First-principles data

At the r2SCAN+D4 level, W2SeS3 [P63/mmc] shows a lattice contribution to the thermal conductivity along a at 300 K (Boltzmann transport, r2SCAN functional) of 75.56 W/(m K), a b-axis lattice thermal conductivity at 300 K from the Boltzmann transport equation with r2SCAN of 75.56 W/(m K), a lattice thermal conductivity κ_L in the c direction at 300 K from the phonon BTE with the r2SCAN functional of 2.45 W/(m K), a proportion of heat-carrying phonon scattering due to four-phonon interactions in an r2SCAN BTE calculation at 300 K of 2.0 %, a κ-weighted median phonon MFP (r2SCAN, BTE, 300 K) of 225.5 nm and an isotropic average of the lattice thermal conductivity tensor at 300 K without isotopic disorder (phonon Boltzmann equation, r2SCAN meta-GGA) of 54.52 W/(m K).
According to r2SCAN+rVV10, As3In5SnTe [P1, triclinic] (remark: without scattering by electrons) has a lattice contribution to the thermal conductivity along a at 300 K (Boltzmann transport, r2SCAN functional) of 6.54 W/(m K), a b-axis lattice thermal conductivity at 300 K from the Boltzmann transport equation with r2SCAN of 6.49 W/(m K), a lattice thermal conductivity κ_L in the c direction at 300 K from the phonon BTE with the r2SCAN functional of 6.46 W/(m K), an isotropic average of the lattice thermal conductivity tensor at 300 K without isotopic disorder (phonon Boltzmann equation, r2SCAN meta-GGA) of 6.49 W/(m K) and a LTC in the direction of easiest heat flow at 300 K from the phonon Boltzmann equation at the r2SCAN level of 6.60 W/(m K).
At the r2SCAN+rVV10 level, Ag3CuSi2Te6 [P1, triclinic] shows a lattice contribution to the thermal conductivity along a at 300 K (Boltzmann transport, r2SCAN functional) of 0.53 W/(m K), a b-axis lattice thermal conductivity at 300 K from the Boltzmann transport equation with r2SCAN of 0.55 W/(m K), a lattice thermal conductivity κ_L in the c direction at 300 K from the phonon BTE with the r2SCAN functional of 0.57 W/(m K), a κ-weighted median phonon MFP (r2SCAN, BTE, 300 K) of 16.4 nm, an isotropic average of the lattice thermal conductivity tensor at 300 K without isotopic disorder (phonon Boltzmann equation, r2SCAN meta-GGA) of 0.55 W/(m K) and a proportion of heat-carrying phonon scattering due to four-phonon interactions in an r2SCAN BTE calculation at 300 K of 25.2 %.
At the r2SCAN level, monoclinic strontium zinc tungstate shows a lattice contribution to the thermal conductivity along a at 300 K (Boltzmann transport, r2SCAN functional) of 2.77 W/(m K), a b-axis lattice thermal conductivity at 300 K from the Boltzmann transport equation with r2SCAN of 2.63 W/(m K), a lattice thermal conductivity κ_L in the c direction at 300 K from the phonon BTE with the r2SCAN functional of 2.71 W/(m K), a κ-weighted median phonon MFP (r2SCAN, BTE, 300 K) of 8.8 nm, an isotropic average of the lattice thermal conductivity tensor at 300 K without isotopic disorder (phonon Boltzmann equation, r2SCAN meta-GGA) of 2.64 W/(m K) and a proportion of heat-carrying phonon scattering due to four-phonon interactions in an r2SCAN BTE calculation at 300 K of 11.4 %.
According to r2SCAN, GeN3Sr3 [R-3, rhombohedral] has a lattice contribution to the thermal conductivity along a at 300 K (Boltzmann transport, r2SCAN functional) of 4.94 W/(m K), a b-axis lattice thermal conductivity at 300 K from the Boltzmann transport equation with r2SCAN of 4.94 W/(m K), a lattice thermal conductivity κ_L in the c direction at 300 K from the phonon BTE with the r2SCAN functional of 4.39 W/(m K), a κ-weighted median phonon MFP (r2SCAN, BTE, 300 K) of 57.1 nm, an isotropic average of the lattice thermal conductivity tensor at 300 K without isotopic disorder (phonon Boltzmann equation, r2SCAN meta-GGA) of 4.78 W/(m K) and a proportion of heat-carrying phonon scattering due to four-phonon interactions in an r2SCAN BTE calculation at 300 K of 4.0 %.
At the r2SCAN level, Zn2Sn2Sb3P [C2] shows a lattice contribution to the thermal conductivity along a at 300 K (Boltzmann transport, r2SCAN functional) of 9.98 W/(m K), a b-axis lattice thermal conductivity at 300 K from the Boltzmann transport equation with r2SCAN of 10.76 W/(m K), a lattice thermal conductivity κ_L in the c direction at 300 K from the phonon BTE with the r2SCAN functional of 10.40 W/(m K), a κ-weighted median phonon MFP (r2SCAN, BTE, 300 K) of 176.0 nm, an isotropic average of the lattice thermal conductivity tensor at 300 K without isotopic disorder (phonon Boltzmann equation, r2SCAN meta-GGA) of 10.71 W/(m K) and a proportion of heat-carrying phonon scattering due to four-phonon interactions in an r2SCAN BTE calculation at 300 K of 12.0 %.
At the r2SCAN+rVV10 level, Ga4SnSb2Te [I-42m] shows a lattice contribution to the thermal conductivity along a at 300 K (Boltzmann transport, r2SCAN functional) of 14.91 W/(m K), a b-axis lattice thermal conductivity at 300 K from the Boltzmann transport equation with r2SCAN of 14.91 W/(m K), a lattice thermal conductivity κ_L in the c direction at 300 K from the phonon BTE with the r2SCAN functional of 13.34 W/(m K), a κ-weighted median phonon MFP (r2SCAN, BTE, 300 K) of 186.2 nm, an isotropic average of the lattice thermal conductivity tensor at 300 K without isotopic disorder (phonon Boltzmann equation, r2SCAN meta-GGA) of 14.64 W/(m K) and a proportion of heat-carrying phonon scattering due to four-phonon interactions in an r2SCAN BTE calculation at 300 K of 13.0 %.